{"formula": "Ni5In3Sn2", "sg": "Cmcm", "case": "(010) surface, slab thickness = 12.7 Å", "xc": "DFT-PBEsol", "work function [eV]": 4.6}